{"formula": "NbPdSi", "sg": "P2_1/m, monoclinic", "xc": "r2SCAN", "ε_2 at 3 eV excluding the intraband (Drude) term": 16, "ε_2 at 5 eV excluding the intraband (Drude) term": 9.5}
{"formula": "TiMoAs4", "sg": "Cm, monoclinic", "xc": "r2SCAN", "ε_2 at 0.5 eV excluding the intraband (Drude) term": 25, "ε_2 at 0.75 eV excluding the intraband (Drude) term": 17, "ε_2 at 1 eV excluding the intraband (Drude) term": 15, "ε_2 at 1.25 eV excluding the intraband (Drude) term": 17, "ε_2 at 1.5 eV excluding the intraband (Drude) term": 21, "ε_2 at 2 eV excluding the intraband (Drude) term": 24}
{"formula": "Ag7Au5", "sg": "Pmm2, orthorhombic", "xc": "r2SCAN", "ε_2 at 0.5 eV excluding the intraband (Drude) term": 64, "ε_2 at 0.75 eV excluding the intraband (Drude) term": 18, "ε_2 at 1 eV excluding the intraband (Drude) term": 7.5, "ε_2 at 1.25 eV excluding the intraband (Drude) term": 3.7, "ε_2 at 1.5 eV excluding the intraband (Drude) term": 2.1, "ε_2 at 2 eV excluding the intraband (Drude) term": 0.91}
{"formula": "Y2Ni3Si2", "sg": "C2/m, monoclinic", "xc": "r2SCAN", "ε_2 at 3 eV excluding the intraband (Drude) term": 11, "ε_2 at 5 eV excluding the intraband (Drude) term": 7.0}
{"formula": "TiFe6Si5", "sg": "Immm", "xc": "r2SCAN", "ε_2 at 0.5 eV excluding the intraband (Drude) term": 18, "ε_2 at 0.75 eV excluding the intraband (Drude) term": 22, "ε_2 at 1 eV excluding the intraband (Drude) term": 17, "ε_2 at 1.25 eV excluding the intraband (Drude) term": 17, "ε_2 at 1.5 eV excluding the intraband (Drude) term": 16, "ε_2 at 2 eV excluding the intraband (Drude) term": 17}
{"formula": "Pd5Pt5In2", "sg": "C2/m, monoclinic", "xc": "r2SCAN", "ε_2 at 3 eV excluding the intraband (Drude) term": 11, "ε_2 at 5 eV excluding the intraband (Drude) term": 5.2}
{"formula": "Pt8SiB2", "sg": "C2/m", "xc": "r2SCAN", "ε_2 at 3 eV excluding the intraband (Drude) term": 14, "ε_2 at 5 eV excluding the intraband (Drude) term": 7.7}
{"formula": "Sr2InSn2", "sg": "C2/m, monoclinic", "xc": "r2SCAN", "ε_2 at 3 eV excluding the intraband (Drude) term": 15, "ε_2 at 5 eV excluding the intraband (Drude) term": 5.0}
{"formula": "Rh6Ga5Al", "sg": "Immm, orthorhombic", "xc": "r2SCAN", "ε_2 at 0.5 eV excluding the intraband (Drude) term": 11, "ε_2 at 0.75 eV excluding the intraband (Drude) term": 18, "ε_2 at 1 eV excluding the intraband (Drude) term": 20, "ε_2 at 1.25 eV excluding the intraband (Drude) term": 18, "ε_2 at 1.5 eV excluding the intraband (Drude) term": 17, "ε_2 at 2 eV excluding the intraband (Drude) term": 12}
{"formula": "MgRhSn2", "sg": "Cmcm, orthorhombic", "xc": "r2SCAN", "ε_2 at 3 eV excluding the intraband (Drude) term": 16, "ε_2 at 5 eV excluding the intraband (Drude) term": 10}
{"formula": "TbRhGe", "sg": "Pnma, orthorhombic", "xc": "r2SCAN", "ε_2 at 0.5 eV excluding the intraband (Drude) term": 36, "ε_2 at 0.75 eV excluding the intraband (Drude) term": 35, "ε_2 at 1 eV excluding the intraband (Drude) term": 31, "ε_2 at 1.25 eV excluding the intraband (Drude) term": 23, "ε_2 at 1.5 eV excluding the intraband (Drude) term": 18, "ε_2 at 2 eV excluding the intraband (Drude) term": 15}
{"formula": "Cu6AgSn", "sg": "P-6m2, hexagonal", "xc": "r2SCAN", "ε_2 at 0.5 eV excluding the intraband (Drude) term": 78, "ε_2 at 0.75 eV excluding the intraband (Drude) term": 55, "ε_2 at 1 eV excluding the intraband (Drude) term": 57, "ε_2 at 1.25 eV excluding the intraband (Drude) term": 38, "ε_2 at 1.5 eV excluding the intraband (Drude) term": 19, "ε_2 at 2 eV excluding the intraband (Drude) term": 8.6}
{"formula": "Mg2PtAu", "sg": "P4/mmm, tetragonal", "xc": "r2SCAN", "ε_2 at 0.5 eV excluding the intraband (Drude) term": 53, "ε_2 at 0.75 eV excluding the intraband (Drude) term": 39, "ε_2 at 1 eV excluding the intraband (Drude) term": 37, "ε_2 at 1.25 eV excluding the intraband (Drude) term": 37, "ε_2 at 1.5 eV excluding the intraband (Drude) term": 30, "ε_2 at 2 eV excluding the intraband (Drude) term": 14}
{"formula": "Pd3PtIn4", "sg": "R-3m, rhombohedral", "xc": "r2SCAN", "ε_2 at 3 eV excluding the intraband (Drude) term": 9.4, "ε_2 at 5 eV excluding the intraband (Drude) term": 6.9}
{"formula": "Ba3Mg2Al7", "sg": "R-3m, rhombohedral", "xc": "r2SCAN", "ε_2 at 3 eV excluding the intraband (Drude) term": 12, "ε_2 at 5 eV excluding the intraband (Drude) term": 3.9}
{"formula": "CaPdSb2", "sg": "Cmcm, orthorhombic", "xc": "r2SCAN+rVV10", "ε_2 at 3 eV excluding the intraband (Drude) term": 9.4, "ε_2 at 5 eV excluding the intraband (Drude) term": 8.0}
{"formula": "Y6C2O3N", "sg": "C2/m, monoclinic", "xc": "r2SCAN", "ε_2 at 3 eV excluding the intraband (Drude) term": 4.0, "ε_2 at 5 eV excluding the intraband (Drude) term": 3.2}
{"formula": "Rh7Pt3", "sg": "C2/m, monoclinic", "xc": "r2SCAN", "ε_2 at 3 eV excluding the intraband (Drude) term": 14, "ε_2 at 5 eV excluding the intraband (Drude) term": 3.9}
{"formula": "PtCuAg2", "sg": "Pmm2, orthorhombic", "xc": "r2SCAN", "ε_2 at 0.5 eV excluding the intraband (Drude) term": 42, "ε_2 at 0.75 eV excluding the intraband (Drude) term": 37, "ε_2 at 1 eV excluding the intraband (Drude) term": 28, "ε_2 at 1.25 eV excluding the intraband (Drude) term": 22, "ε_2 at 1.5 eV excluding the intraband (Drude) term": 18, "ε_2 at 2 eV excluding the intraband (Drude) term": 17}
{"formula": "Sc2NiCu", "sg": "P4/mmm, tetragonal", "xc": "r2SCAN", "ε_2 at 3 eV excluding the intraband (Drude) term": 8.2, "ε_2 at 5 eV excluding the intraband (Drude) term": 8.5}
{"formula": "Mg4NiCu", "sg": "P6_222, hexagonal", "xc": "r2SCAN", "ε_2 at 3 eV excluding the intraband (Drude) term": 8.0, "ε_2 at 5 eV excluding the intraband (Drude) term": 2.6}
{"formula": "Sc5HfNi6", "sg": "Immm, orthorhombic", "xc": "r2SCAN", "ε_2 at 3 eV excluding the intraband (Drude) term": 12, "ε_2 at 5 eV excluding the intraband (Drude) term": 12}
{"formula": "Y2Ni2Zn", "sg": "C2/c, monoclinic", "xc": "r2SCAN", "ε_2 at 3 eV excluding the intraband (Drude) term": 12, "ε_2 at 5 eV excluding the intraband (Drude) term": 4.9}
{"formula": "VWRh2", "sg": "P4/mmm, tetragonal", "xc": "r2SCAN", "ε_2 at 3 eV excluding the intraband (Drude) term": 23, "ε_2 at 5 eV excluding the intraband (Drude) term": 11}